DFT results

C_B(-1,0) C_B(-1,1) C_B(0,0) C_B(0,1) C_N(-1,-1) C_N(-1,0) C_N(0,-1) C_N(0,0) defect complex in hBN at strain ε = (+2%, +2%) | r2SCAN Berry phase and orbital centroids | Δμ 4.75 D